Crystal  Symmetry  Theory  Result
Tl2CuMnBr5  Cmc21  r2SCAN+U+rVV10  field gradient Vzz (Cu) 4.46 ×10²¹ V/m²; field gradient's asymmetry (Cu) 0.29; quadrupole coupling size (Cu) 23.7 MHz; highest NQR line (Cu) 12.0 MHz; field gradient Vzz (Mn) -1.69 ×10²¹ V/m²; field gradient's asymmetry (Mn) 0.89
Cs₂ZnSiO₄  No. 36  r2SCAN  field gradient Vzz (Zn) 7.67 ×10²¹ V/m²; field gradient's asymmetry (Zn) 0.01; quadrupole coupling size (Zn) 22.6 MHz; highest NQR line (Zn) 6.79 MHz; field gradient Vzz (Si) 0.88 ×10²¹ V/m²; field gradient's asymmetry (Si) 0.54
La₈SnSb₅  No. 82  r2SCAN+rVV10  field gradient Vzz (Sn) 3.88 ×10²¹ V/m²; field gradient's asymmetry (Sn) 0.00
Mo₂Al  No. 164  r2SCAN  field gradient Vzz (Mo) 1.23 ×10²¹ V/m²; field gradient's asymmetry (Mo) 0.00; quadrupole coupling size (Mo) 0.656 MHz; highest NQR line (Mo) 0.197 MHz; field gradient Vzz (Al) 1.37 ×10²¹ V/m²; field gradient's asymmetry (Al) 0.00
C9H4CoN2O4  P21/c  r2SCAN+rVV10  field gradient Vzz (Co) -10.0 ×10²¹ V/m²; field gradient's asymmetry (Co) 0.69; quadrupole coupling size (Co) 102 MHz; highest NQR line (Co) 20.7 MHz
NaSr2CrF8  P21/c  r2SCAN+U  field gradient Vzz (Na) -1.03 ×10²¹ V/m²; field gradient's asymmetry (Na) 0.30; quadrupole coupling size (Na) 2.60 MHz; highest NQR line (Na) 1.32 MHz; field gradient Vzz (Cr) 1.24 ×10²¹ V/m²; field gradient's asymmetry (Cr) 0.91
K₃Li₂F₇  No. 10  r2SCAN  field gradient Vzz (Li) -0.04 ×10²¹ V/m²
Ba3NiRuSbO9  P-3m1  r2SCAN+U  field gradient Vzz (Ru) -0.84 ×10²¹ V/m²; field gradient's asymmetry (Ru) 0.35; quadrupole coupling size (Ru) 9.29 MHz; highest NQR line (Ru) 2.72 MHz; field gradient Vzz (Sb) 0.97 ×10²¹ V/m²; field gradient's asymmetry (Sb) 0.61
Re₃S₄Br  No. 14  r2SCAN  field gradient Vzz (Br) 35.7 ×10²¹ V/m²; field gradient's asymmetry (Br) 0.86; quadrupole coupling size (Br) 266 MHz; highest NQR line (Br) 149 MHz
MgCu2Si  Cmcm  r2SCAN  field gradient Vzz (Mg) 0.78 ×10²¹ V/m²; field gradient's asymmetry (Mg) 0.83; quadrupole coupling size (Mg) 3.74 MHz; highest NQR line (Mg) 1.02 MHz; field gradient Vzz (Cu) -2.40 ×10²¹ V/m²; field gradient's asymmetry (Cu) 0.30
Y₃Mg₃IrPd₂  No. 189  r2SCAN  field gradient Vzz (Y) -0.52 ×10²¹ V/m²; field gradient's asymmetry (Y) 0.50; field gradient Vzz (Mg) 0.95 ×10²¹ V/m²; field gradient's asymmetry (Mg) 0.28; quadrupole coupling size (Mg) 4.59 MHz; highest NQR line (Mg) 1.36 MHz
FrMgCoF₆  No. 74  r2SCAN+U  field gradient Vzz (Fr) -2.48 ×10²¹ V/m²; field gradient's asymmetry (Fr) 0.63; field gradient Vzz (Mg) -1.50 ×10²¹ V/m²; field gradient's asymmetry (Mg) 0.01; quadrupole coupling size (Mg) 7.24 MHz; highest NQR line (Mg) 2.17 MHz